r2SCAN meta-GGA gives KTa(PO4)2 in R-3 a magnetic moment of 0.00 μB/formula unit.

r2SCAN meta-GGA gives Li2MnOSe in P42/mmc a magnetic moment of 0.00 μB/formula unit.

DFT (PBEsol) predicts that FeSb2O6 in No. 136 has a net magnetic moment of 4.16 μB per formula unit.

r2SCAN+rVV10 predicts that MgZn2Te2Se in P3m1 has a net moment per formula unit of 0.00 μB.